Calculated properties

According to GGA-PBEsol, Ga<sub>4</sub>As<sub>3</sub>Bi (Pmm2) has a unit cell volume of 197.6 Å³ and a number of atoms in the cell of 8.